Simulation summary

HfCo4In [F-43m]; r²SCAN; magnetic moment per formula unit 6.40 μB
intermetallic ZrMnRh<sub>2</sub> [P4/mmm]; PBEsol; total magnetic moment per formula unit 0.00 μB
Mn<sub>4</sub>GaSb (manganese gallium antimonide) [P-6m2]; r²SCAN; total spin moment per formula unit 0.00 μB
intermetallic Co<sub>2</sub>Pt<sub>2</sub>Ni<sub>3</sub> [C2/m]; HSE06 (remark: doubtful: the run may have ended in a false, metastable or unconverged electronic or spin state); total magnetic moment 6.90 μB per formula unit
CuVF<sub>4</sub> (copper vanadium fluoride) [P-1]; r2SCAN+U; magnetic moment per formula unit 1.75 μB
MnCoSb (manganese cobalt antimonide) [P4<sub>2</sub>/mmc]; r²SCAN; magnetic moment 4.7 μB per formula unit
monoclinic CoMoO₅P [#15]; r²SCAN; magnetic moment per formula unit 0.00 μB
Ba<sub>7</sub>ZnFe<sub>8</sub>As<sub>16</sub>O<sub>44</sub> [Pm]; r2SCAN+U; magnetic moment per formula unit 0.00 μB
RbCrON [I2<sub>1</sub>2<sub>1</sub>2<sub>1</sub>]; r²SCAN; total magnetic moment per formula unit 0.00 μB
ScNi<sub>2</sub>Al<sub>2</sub>Si (scandium nickel aluminum silicide) [P-62m]; r²SCAN; net moment 0.00 μB/formula unit
TiTaVO<sub>6</sub> (titanium tantalum vanadium oxide) [P4<sub>2</sub>nm]; r2SCAN+U; magnetic moment per formula unit 0.00 μB
intermetallic Ti<sub>5</sub>Co<sub>6</sub>In [Cmmm]; r²SCAN; net magnetisation per formula unit 4.99 Bohr magnetons